Q: What does r2SCAN+rVV10 give for nickel indium selenide (NiIn2Se4) (space group P1)?
A: The bulk over shear modulus is 2.27, the longitudinal sound speed is 3.33 km/s, the transverse sound speed is 1.75 km/s, the mean sound speed is 1.96 km/s, the Debye temperature is 197 K and the minimum lattice thermal conductivity is 0.43 W/(m K).

Task: estimate the r²SCAN result for the Pt-Hf-In compound Pt2HfIn (space group P63/mmc) (remark: metallic, and in good metals electrons carry most of the heat).
Answer: bulk over shear modulus 3.73, longitudinal sound speed 4.04 km/s, transverse sound speed 1.79 km/s, mean sound speed 2.03 km/s, Debye temperature 228 K and minimum lattice thermal conductivity 0.61 W/(m K)

Q: What does r²SCAN give for Ni2CaAsP (space group I4mm) (remark: metallic, and in good metals electrons carry most of the heat)?
A: The bulk over shear modulus is 1.66, the longitudinal sound speed is 5.71 km/s, the transverse sound speed is 3.30 km/s, the mean sound speed is 3.67 km/s, the Debye temperature is 441 K and the minimum lattice thermal conductivity is 1.1 W/(m K).

Q: What does r2SCAN+rVV10 give for C12H12CdI2N2 (space group C2/c)?
A: The bulk over shear modulus is 2.63, the longitudinal sound speed is 2.67 km/s, the transverse sound speed is 1.34 km/s, the mean sound speed is 1.51 km/s, the Debye temperature is 195 K and the minimum lattice thermal conductivity is 0.57 W/(m K).

Task: estimate the r²SCAN result for yttrium molybdenum boride (YMo3B7) (space group Pnma) (remark: metallic, and in good metals electrons carry most of the heat).
Answer: bulk over shear modulus 1.33, longitudinal sound speed 8.77 km/s, transverse sound speed 5.37 km/s, mean sound speed 5.93 km/s, Debye temperature 821 K and minimum lattice thermal conductivity 2.3 W/(m K)

Q: What does r²SCAN give for aluminum tin sulfide (Al4SnS7) (space group Pc)?
A: The bulk over shear modulus is 1.71, the longitudinal sound speed is 4.80 km/s, the transverse sound speed is 2.75 km/s, the mean sound speed is 3.06 km/s, the Debye temperature is 318 K and the minimum lattice thermal conductivity is 0.70 W/(m K).

Q: What does r²SCAN give for ScHfRh2 (space group P4/mmm) (remark: metallic, and in good metals electrons carry most of the heat)?
A: The bulk over shear modulus is 7.29, the longitudinal sound speed is 4.26 km/s, the transverse sound speed is 1.45 km/s, the mean sound speed is 1.65 km/s, the Debye temperature is 191 K and the minimum lattice thermal conductivity is 0.60 W/(m K).

Task: estimate the r²SCAN result for the Zr-Mn-Al compound ZrMn4Al (space group F-43m) (remark: metallic, and in good metals electrons carry most of the heat).
Answer: bulk over shear modulus 0.76, longitudinal sound speed 4.73 km/s, transverse sound speed 3.27 km/s, mean sound speed 3.55 km/s, Debye temperature 430 K and minimum lattice thermal conductivity 1.0 W/(m K)

Task: estimate the r2SCAN+U result for lithium vanadium oxide (LiV2O5) (space group Pmn21).
Answer: bulk over shear modulus 2.03, longitudinal sound speed 5.56 km/s, transverse sound speed 3.03 km/s, mean sound speed 3.38 km/s, Debye temperature 442 K and minimum lattice thermal conductivity 1.2 W/(m K)

Q: What does r²SCAN give for barium vanadium nickel phosphide (BaVNiP2) (space group I-4m2) (remark: metallic, and in good metals electrons carry most of the heat)?
A: The bulk over shear modulus is 1.75, the longitudinal sound speed is 5.12 km/s, the transverse sound speed is 2.91 km/s, the mean sound speed is 3.24 km/s, the Debye temperature is 358 K and the minimum lattice thermal conductivity is 0.84 W/(m K).

Task: estimate the r2SCAN+rVV10 result for Ba3Zn2Sb4 (space group C2/m) (remark: metallic, and in good metals electrons carry most of the heat).
Answer: bulk over shear modulus 1.72, longitudinal sound speed 3.41 km/s, transverse sound speed 1.95 km/s, mean sound speed 2.17 km/s, Debye temperature 201 K and minimum lattice thermal conductivity 0.40 W/(m K)

Task: estimate the r²SCAN result for hexagonal K2GeF6 (space group P63mc).
Answer: bulk over shear modulus 1.88, longitudinal sound speed 3.80 km/s, transverse sound speed 2.12 km/s, mean sound speed 2.36 km/s, Debye temperature 289 K and minimum lattice thermal conductivity 0.75 W/(m K)